Na₂TlGdI₆ [No. 5], 155Gd Mössbauer spectrum; r²SCAN+rVV10; Gd Mössbauer isomer shift with respect to a source in SmPd₃ 0.53 mm/s; Gd quadrupole coupling constant 0.19 mm/s; electric field gradient (EFG) Vzz at gadolinium nuclei 0.42 ×10²¹ V/m²; asymmetry parameter of the electric field gradient at Gd 0.41